Calculated properties

PBEsol+DMFT gives Al3CuRh2 (space group P3m1, #156) a Sommerfeld constant of 9.558 mJ/(mol K²).